When Cr₆US₈ in R3̄ is calculated with DFT (r2SCAN), the electronic density of states at the Fermi level N(E_F) is 0.21 per eV per atom.